At the r2SCAN+rVV10 level, a cubic ZrN(100)/rhombohedral RbHoS2(10-11) stack shows a shortest interatomic distance across the interface of 2.79 Å and an interfacial dipole shift of 0.41 eV.

According to r2SCAN with HSE06 band edges, interstitial H in Ca2PtSnO6 (space group P21/c) has a no-phonon line energy for hole trapping by the defect in charge state 0 of 2.01 eV, a d_FC (hole capture, initial charge state 0) of 0.85 eV, an avg. phonon energy (h⁺ capture at q = 0) of 62 meV, a lower-bound estimate of the Huang–Rhys parameter S for hole trapping in charge state 0 of 13.7, a classical activation barrier to radiationless hole capture at a centre of charge 0 of 0.39 eV and an E_em (radiative h⁺ capture, initial charge 0) of 1.16 eV.

At the r2SCAN+U level, Cs2Sr2NpO6 (space group No. 12) shows an occupation n_2p per O atom of 4.9 and a band center ε_2p − E_VBM of occupied O states of -1.50 eV.

At the r2SCAN meta-GGA level, Ba2Zn2As2O (space group No. 12) shows a mean Ba Bader volume of 26.1 Å^3, a mean Zn Bader volume of 14.1 Å^3, a mean As Bader volume of 32.2 Å^3 and a mean O Bader volume of 14.6 Å^3.

According to r2SCAN+rVV10, a freestanding sheet of TiMoSeTe3 (space group No. 12) (2-layer) has an energy of cleavage of 0.48 J/m2.

At the r2SCAN meta-GGA level, NiInGa4 (space group No. 11) shows an imaginary dielectric function ε_2 (interband only) at 0.5 eV of 117, an imaginary dielectric function ε_2 (interband only) at 0.75 eV of 98, an imaginary dielectric function ε_2 (interband only) at 1 eV of 79, an imaginary dielectric function ε_2 (interband only) at 1.25 eV of 59, an imaginary dielectric function ε_2 (interband only) at 1.5 eV of 45 and an imaginary dielectric function ε_2 (interband only) at 2 eV of 28.

At the HSE06 hybrid DFT level, a missing In atom in InGeS3 (space group No. 162) (remark: further charges may be stable) shows an E(1+/0) - E_VBM of 0.61 eV, an E_CBM - E(1+/0) of 1.31 eV, an E(0/1−) - E_VBM of 0.98 eV, an E_CBM - E(0/1−) of 0.93 eV, an E(1−/2−) - E_VBM of 1.23 eV and an E_CBM - E(1−/2−) of 0.68 eV.

At the r2SCAN meta-GGA level, Sr3W2O9 (space group C2/c) shows a specific heat capacity at constant volume c_V (T = 298 K) of 0.353 kJ/(kg K).

At the r2SCAN meta-GGA level, CaY2O4 (space group Fd-3m) shows a calculated direct gap E_g,dir of 4.931 eV.

At the r2SCAN meta-GGA level, the LaFe2Al8(010) surface (space group No. 55) (top layer Al, then LaAl) shows an E_surf of 1.51 J/m2.

At the r2SCAN meta-GGA level, NbIr2Zn (space group No. 139) shows a L* value of 78, an a* of 2, a CIE b* of 0.00 and a CIELAB chroma C* of 2.

At the PBE0 level, carbon dioxide (CO2) (space group No. 136) (6 GPa) (remark: doubtful: the step to a band edge, which was taken from another method's bands, may not hold here) shows a calculated bandgap of 9.35 eV.

According to r2SCAN meta-GGA, V2RhIr (space group Amm2) has an occupation n_3d per V atom of 3.9, a mean energy of the filled vanadium 3d states measured from the Fermi level of -2.16 eV, an occupation n_4d per Rh atom of 8.2, a mean energy of the filled rhodium 4d states measured from the Fermi level of -3.36 eV, an occupation n_5d per Ir atom of 7.9 and a mean energy of the filled iridium 5d states measured from the Fermi level of -3.72 eV.

According to DFT (PBEsol), Zn2HfSiO6 (space group No. 146) has a wavenumber of the lowest-lying optical phonon at the Brillouin zone centre (negative if imaginary) of 61.01 cm^-1, a mean high-frequency relative permittivity of 4.554, a mean long-wavelength refractive index of 2.134 and a Δn (n_e − n_o) of -0.034.

At the r2SCAN+U level, Sc3TiO6 (space group No. 2) shows a stiffness coefficient c11 of 268 GPa, a stiffness coefficient c12 of 154 GPa, a stiffness coefficient c13 of 147 GPa, a stiffness coefficient c22 of 268 GPa, a stiffness coefficient c23 of 128 GPa and a stiffness coefficient c33 of 276 GPa.

According to r2SCAN meta-GGA, RhZnIn2 (space group No. 194) has an incompressibility of 114 GPa.

According to PBEsol+D3(BJ), Cd4SeTeS2 (space group No. 38) (under biaxial strain of +0.8% in the (100) plane) (remark: doubtful: the gap is so narrow that the bands may be crossed or inverted) has a calculated bandgap of 0.14 eV.

At the r2SCAN+U level, YVF7 (space group No. 14) (300 K) shows a wavenumber below which vibrational modes carry 50% of the heat current of 52 cm^-1 and a wavenumber below which vibrational modes carry 90% of the heat current of 322 cm^-1.

According to r2SCAN+rVV10, Ba2ZnSbTe5 (space group No. 36) has an occupation n_5p per Ba atom of 6.0, a mean energy of the filled barium 5p states measured from the Fermi level of -13.24 eV, an occupation n_3d per Zn atom of 10, a mean energy of the filled zinc 3d states measured from the Fermi level of -7.12 eV, an occupation n_5s per Sb atom of 1.9 and a mean energy of the filled antimony 5s states measured from the Fermi level of -9.04 eV.

At the r2SCAN meta-GGA level, Ge3N2O3 (space group Cmcm) shows a wavenumber of the lowest-lying optical phonon at the Brillouin zone centre (negative if imaginary) of 13.69 cm^-1, a mean high-frequency relative permittivity of 4.766 and a mean long-wavelength refractive index of 2.183.

At the r2SCAN+D3(BJ) level, CaLu2SnO6 (space group No. 146) shows a wavenumber of the lowest-lying optical phonon at the Brillouin zone centre (negative if imaginary) of 122.5 cm^-1, a mean high-frequency relative permittivity of 3.807, a mean long-wavelength refractive index of 1.951 and a Δn (n_e − n_o) of -0.054.

According to r2SCAN meta-GGA, LiBaAlP2 (space group No. 12) has an occupation n_5p per Ba atom of 6.0, a band center ε_5p − E_VBM of occupied Ba states of -13.33 eV, an occupation n_3p per Al atom of 1.9, an occupation n_3p per P atom of 4.5 and a band center ε_3p − E_VBM of occupied P states of -1.94 eV.

At the r2SCAN meta-GGA level, Rb2NaCdF6 (space group No. 225) shows a mean Rb Bader volume of 25.0 Å^3, a mean Na Bader volume of 7.5 Å^3, a mean Cd Bader volume of 12.3 Å^3 and a mean F Bader volume of 15.8 Å^3.

According to r2SCAN meta-GGA, Ba2HfTiO6 (space group No. 99) (300 K) has a median MFP of heat-carrying phonons of 20 nm, a thermal-conductivity-weighted median phonon group velocity of 2.9 km s⁻¹ and a median lifetime of heat-carrying phonons of 7.7 ps.

According to HSE06 hybrid DFT, K6TlF12 (space group No. 148) has a calculated bandgap of 3.15 eV.

At the HSE06+D3(BJ) level, In2SSe2 (space group R3m) (on the lattice of Sb2SSe2) shows a calculated bandgap of 1.04 eV.

According to DFT (PBEsol), Mo2PtCu (space group Pmm2) has an incompressibility of 266 GPa.

According to r2SCAN meta-GGA, CaSi3 (space group No. 139) has a maximum phonon energy of 52 meV.

At the r2SCAN meta-GGA level, CuNbSe2 (space group No. 186) shows a mean Cu Bader volume of 14.2 Å^3, a mean Nb Bader volume of 15.0 Å^3 and a mean Se Bader volume of 23.1 Å^3.

At the r2SCAN meta-GGA level, Hf2Co2In (space group No. 71) shows a N(E_F) of 0.55 per eV per atom.

According to r2SCAN meta-GGA, La2ScZrP4 (space group No. 10) has a mean Bader charge on lanthanum atoms of 1.62 e, a mean Bader charge on scandium atoms of 1.72 e, a mean Bader charge on zirconium atoms of 1.87 e and a mean Bader charge on phosphorus atoms of -1.70 e.

According to r2SCAN meta-GGA, YNi4Sn12 (space group Im-3) has an incompressibility of 81 GPa.